Computed values

Ti3CSbN [#164]; DFT (r2SCAN); bulk modulus 175 GPa